DFT results

Task: estimate the HSE06 result for AgCs2O4Pd (Amm2).
Answer: maximum absolute site-projected moment within Pd spheres 0.43 μB and maximum absolute site-projected moment within O spheres 0.25 μB

Q: What does HSE06 give for NbO4V (I41md)?
A: The maximum absolute site-projected moment within V spheres is 1.53 μB.

Task: estimate the HSE06 result for C26H38CuN4O8 (P1).
Answer: maximum absolute site-projected moment within Cu spheres 0.74 μB

Task: estimate the HSE06 result for Cs5I4N2 (P2/m).
Answer: maximum absolute site-projected moment within N spheres 0.14 μB

Q: What does HSE06 give for Al2AsMnO8 (Cmmm)?
A: The maximum absolute site-projected moment within Mn spheres is 2.57 μB and the maximum absolute site-projected moment within O spheres is 0.32 μB.

Q: What does HSE06 give for Rb2WSCl5 (I4mm)?
A: The maximum absolute site-projected moment within W spheres is 0.58 μB.

Q: What does HSE06 give for CdCrF6Rb (Imma)?
A: The maximum absolute site-projected moment within Cr spheres is 2.41 μB.

Q: What does HSE06 give for MgNiTiO(PO4)2 (Pnma)?
A: The maximum absolute site-projected moment within Ni spheres is 1.73 μB.

Q: What does HSE06 give for CuO16P4V3 (Pm)?
A: The maximum absolute site-projected moment within V spheres is 1.53 μB and the maximum absolute site-projected moment within Cu spheres is 0.77 μB.

Task: estimate the HSE06 result for Mn6O5F7 (P1).
Answer: maximum absolute site-projected moment within Mn spheres 3.78 μB and maximum absolute site-projected moment within O spheres 0.11 μB

Q: What does HSE06 give for Br4Cs2I2Mn (I4/mmm)?
A: The maximum absolute site-projected moment within Mn spheres is 3.87 μB and the maximum absolute site-projected moment within I spheres is 0.27 μB.

Task: estimate the HSE06 result for CuBe2Cl6 (C2/c).
Answer: maximum absolute site-projected moment within Cu spheres 0.64 μB

Q: What does HSE06 give for C10H11Br2CuNO5S (P-1)?
A: The maximum absolute site-projected moment within Cu spheres is 0.74 μB.

Task: estimate the HSE06 result for As4Cu2Hf2Pd2Ti (Pm).
Answer: maximum absolute site-projected moment within Ti spheres 0.68 μB

Q: What does HSE06 give for V6O11F (C2)?
A: The maximum absolute site-projected moment within V spheres is 1.30 μB.

Task: estimate the HSE06 result for inverse spinel cobalt gallate (Imma).
Answer: maximum absolute site-projected moment within Co spheres 2.60 μB